First-principles data

[PET-MAD-S 1.6 (machine-learned potential)] NbO₄W in #119: cell volume V (12 atoms) = 136.1 Å³, volume per atom = 11.34 Å³
[revPBE] CuO₂Zn in #216: volume of the conventional unit cell = 789.4 Å³, number of atoms in the cell = 64